SnHg2Th (I4/mmm, #139)
functional: r2SCAN
bulk elastic modulus: 74 GPa

Sn2Na4P2Cl3 (R-3m, #166)
functional: r2SCAN
total magnetic moment per atom: 0.00 μ_B/atom

chalcopyrite BeSiAs2 (I-42d, #122), at T = 300 K
functional: r2SCAN
κ_L: 120 W/mK
isotopically pure κ_ph: 120 W/mK
lattice thermal conductivity at a crystallite size of 100 nm: 29 W/mK
lattice component of thermal diffusivity: 69 mm²/s
ρc_v: 1.79 MJ/(m³ K)
anharmonic phonon line width in % of frequency (heat-capacity-weighted average): 0.21

L12 Ni3Ge (Pm-3m, #221)
functional: r2SCAN
bulk resistivity at room temperature: 38.0 uOhm cm